DFT results

| Formula | Symmetry | Method | Energy above the convex hull [meV per atom] | DOS(E_F) [per eV per atom] | Bare linear specific-heat coefficient γ_b [mJ/(mol K²)] | Density ρ [g/cm³] |
|---|---|---|---|---|---|---|
| SrLa2Mn2O7 | I4mm | r2SCAN+U | 13 | 0.07 | 1.8 | 6.30 |